tetragonal Ag5MgY2 (space group I4/mmm, no. 139) | DFT-r2SCAN | nearest neighbours (Ag–Ag) 2.90 Å | nearest neighbours (Mg–Ag) 2.90 Å | nearest neighbours (Y–Ag) 3.04 Å
phenakite (beryllium silicate), holes | r2SCAN+SOC | Seebeck coefficient at 300 K (doping 1e+18 per cm³) 716 μV/K | Seebeck coefficient at 300 K (doping 1e+19 per cm³) 518 μV/K | Seebeck coefficient at 300 K (doping 1e+20 per cm³) 324 μV/K | Seebeck coefficient at 300 K (doping 1e+21 per cm³) 154 μV/K
cubic Ir7Mg4Ge6 (space group Im-3m, no. 229) | DFT-r2SCAN | states at the Fermi level 0.40 per eV per atom
Fm-3m NbN(100) on P4/nmm PrOCl(001) | r2SCAN+rVV10 (remark: this method failed a lab check: work of separation) | work of separation 0.400 J/m²
rhombohedral Gd4Si3S12 (space group R3c, no. 161), at a temperature of 600 K | DFT-r2SCAN | cubic forces at classical thermal displacements percent of harmonic 22 | four phonon percent of heat carrying phonons scattering 28 | tunnelling percent of conductivity 65
orthorhombic SnPb5Se6 (space group Amm2, no. 38), isolated sheet, 1L | rev-vdW-DF2 (remark: doubtful) | hole mass (harmonic mean over directions) 0.130 m_e
anti-Ruddlesden-Popper Ca4Sb2O (space group I4/mmm, no. 139) | DFT-PBEsol | lowest optical phonon at the zone centre (negative if imaginary) 75.35 cm⁻¹
Co7Ga (space group Fm-3m) | DFT-PBEsol | lowest optical phonon at the zone centre (negative if imaginary) 90.76 cm⁻¹
orthorhombic BiCaLi (space group Pnma, no. 62) | PET-OMAD-S (machine-learned potential) | formation energy -0.86 eV/atom
orthorhombic ScCuBaTe2Se (space group Cmcm, no. 63) | r2SCAN+rVV10 and r2SCAN | strongest infrared line 144 cm-1 | strongest infrared line's intensity 591 km/mol | total infrared intensity 1912 km/mol | highest polar longitudinal frequency 248 cm-1
Y2CTe (space group P63/mmc) | DFT-r2SCAN | states at the Fermi level per eV per atom of its element (Y 4d) 0.11 | states at the Fermi level per eV per atom of its element (C 2p) 0.034 | states at the Fermi level per eV per atom of its element (Te 5s) 0.00 | states at the Fermi level per eV per atom of its element (Te 5p) 0.086
tetragonal Cs2AsOF5 (space group I4mm, no. 107) | DFT-r2SCAN | electron mass (in the ab plane) 0.86 m_e | electron mass (along c) 0.82 m_e
amorphous Si76Y24 oxide | DFT-r2SCAN (remark: a learned potential made the glass) | formation energy -3.098 eV/atom
rhombohedral IrBiCa2O6 (space group R-3, no. 148) | DFT-r2SCAN | volume 13.5 Å³/atom
monoclinic CuIr3 (space group C2/m, no. 12) | DFT-r2SCAN | resistivity times mean free path along worst axis 21.0 ×10⁻¹⁶ Ω m²
monoclinic SnFeF6 (space group C2/m, no. 12) | r2SCAN+U | mean spins with what they induce (Fe) 4 μB
Rb2HgPtBr6 (space group Fm-3m) | r2SCAN+rVV10 | interband ε2 (0.5 eV) 41 | interband ε2 (0.75 eV) 24 | interband ε2 (1 eV) 18 | interband ε2 (1.25 eV) 16 | interband ε2 (1.5 eV) 10 | interband ε2 (2 eV) 1.9
tetragonal ZnMnY2C (space group P4/mmm, no. 123) | DFT-r2SCAN (remark: With all its spins parallel, the crystal lies 246 meV per spin above this order in r2SCAN, which is far more than in the model. So its spins don't follow the model, and none of these values can be relied on) | Neel temperature 825 K | mean field temperature 1150 K | magnon bandwidth 307 meV
monoclinic FeBiCa2O6 (space group C2/m, no. 12) | DFT-r2SCAN | mean spins with what they induce (Fe) 4.84 μB
Sc4AuAlC2 (space group P-6m2) | DFT-r2SCAN | net magnetic moment 0.06 μB/atom
monoclinic Pb3CaBa2S6 (space group C2/m, no. 12) | r2SCAN+rVV10+SOC | volume 27.9 Å³/atom
Cu3Ga3SiSe8 (space group P-4), Sm on Cu's site, site 1a at 0 0 0 | r2SCAN with HSE06 band edges (remark: further charges may be stable) | emission width at 300 K (hole capture at charge 0) 0.40 eV
Sr2Pd2In (space group Immm) | DFT-r2SCAN | unscreened plasma energy of free electrons 4.11 eV | least unscreened plasma energy over polarisations 2.63 eV | lowest plasmon 6.80 eV | plasmonic quality −ε1/ε2 at 633 nm 0.60 | sunlight absorbed by an opaque piece 39 % | daylight through a 10 nm film 45 %
MgRuSbO6 (space group P42nm) | DFT-r2SCAN | formation energy -1.70 eV/atom